{"formula": "CmSb5O12", "sg": "R-3m, no. 166", "xc": "r²SCAN", "total magnetization [μB per formula unit]": 7, "saturation magnetisation μ_0M_s [T]": 0.33}
{"formula": "Fr2AgCmBr6", "sg": "Fm-3m", "xc": "r²SCAN+rVV10", "total magnetization [μB per formula unit]": 0.00}